DFT results

Task: estimate the SCAN result for cubic ZrGeSi4N8 (F-43m).
Answer: cell volume V (Z = 4) 526.7 Å³ and volume per atom 9.405 Å³

Task: estimate the PET-OMat-S+D3(BJ) (machine-learned potential) result for NaAlSi2O6 jadeite.
Answer: cell volume V (Z = 4) 406.6 Å³

Task: estimate the r2SCAN+rVV10 result for C10H16CoN2O4S4 (P21/c).
Answer: cell volume V 770.3 Å³ and number of atoms in the cell 74

Q: What does GGA-PBE give for α-PbO2-type germanium dioxide?
A: The cell volume V is 114.6 Å³ and the number of atoms in the cell is 12.

Q: What does LDA give for hexagonal RbKSr6 (P-6m2)?
A: The cell volume V is 392.0 Å³ and the number of formula units Z is 1.

Q: What does r²SCAN give for RbCrTiO4 (P21/m)?
A: The cell volume V (Z = 2) is 201.0 Å³.

Q: What does GGA-PBEsol give for Ti2AlSn (P63/mmc)?
A: The cell volume V (8 atoms) is 143.7 Å³.

Task: estimate the r²SCAN result for tetragonal Mg5PdIn2 (I4/mmm).
Answer: cell volume V (16 atoms) 321.8 Å³